## CoMn2B2 (P4/mbm, tetragonal)
DFT (r2SCAN) results
unit cell volume (Z = 2): 90.80 Å³

## PdThLiGe2 (I-4m2, tetragonal)
DFT (r2SCAN) results
volume of the unit cell: 186.3 Å³
number of atoms in the cell: 10

## Co2CuAg (Pmm2)
PET-OMat-S (machine-learned potential) results
unit cell volume (4 atoms): 51.82 Å³

## Sc2BaB2O7 (R32, rhombohedral)
DFT-PBEsol results
conventional cell volume (hexagonal axes): 630.9 Å³
number of formula units Z: 3

## PbCu2S2Se (Cm, monoclinic)
DFT-PBEsol results
unit-cell volume (Z = 2): 257.9 Å³
volume per atom: 21.49 Å³

## ZnTi6As2 (P-62m, hexagonal)
AM05 results
unit cell volume: 140.7 Å³
number of formula units Z: 1

## Cu3P (P-3m1, trigonal)
DFT (r2SCAN) results
cell volume V (Z = 2): 99.60 Å³

## C14H22 (P21/c, monoclinic)
r2SCAN+rVV10 results
volume of the unit cell: 574.6 Å³
number of atoms in the cell: 72

## Ta3C2Si (P63/mmc, hexagonal)
DFT-PBEsol results
unit cell volume (Z = 2): 151.5 Å³

## RhTc2 (Cmcm, orthorhombic)
DFT (r2SCAN) results
unit cell volume: 167.5 Å³
number of formula units Z: 4

## In4RhNiSc2 (Amm2, orthorhombic)
DFT (r2SCAN) results
unit cell volume (16 atoms): 313.4 Å³

## PtTiSi (Pnma, orthorhombic)
PET-OMAD-S (machine-learned potential) results
unit cell volume (Z = 4): 174.4 Å³
volume per atom: 14.54 Å³